## Mg2PtZn in Fm-3m
r2SCAN results
unit-cell volume: 257.3 Å³
number of formula units Z: 4